DFT results

Task: estimate the PBEsol result for alpha-lithium aluminate.
Answer: volume of the unit cell (hexagonal axes, 12 atoms) 96.77 Å³